First-principles data

Q: What does r2SCAN+rVV10 with HSE06 band edges give for ZrS3 on MgAl2Se4 (remark: this method failed a lab check: barrier for holes)?
A: The VBM of MgAl₂Se₄ relative to ZrS₃ is 1.19 eV.

Q: What does CAM-B3LYP give for Ba2PbS3 [P-3m1] (P-3m1 order with 33% unlike pairs)?
A: The computed Eg is 5.4 eV.

Q: What does r2SCAN meta-GGA give for MgNi₃B [#221]?
A: The free-carrier plasma energy without interband screening is 3.85 eV, the lowest-energy plasmon is 16.24 eV, the localised surface plasmon Q factor (−ε1/ε2) for 633 nm light is 0.50, the solar absorptance of an opaque sample is 41 %, the visible light transmittance of a 10 nm film is 33 % and the average interband ε₂ between 800 and 2500 nm is 35.

Task: estimate the M05-2X result for β-Ge₃N₄ (-3% biaxial strain in the (10-10) plane, other dimensions held).
Answer: computed Eg (direct) 7.644 eV